Simulation summary

BaMgAuGa$_{2}$ intermetallic [Imm2] by vdW-DF2 -> unit cell volume 268.8 Å³, number of formula units Z 2, volume per atom 26.88 Å³
Au3Ag2In [P-6m2] by HSE -> unit cell volume (6 atoms) 111.2 Å³, volume per atom 18.54 Å³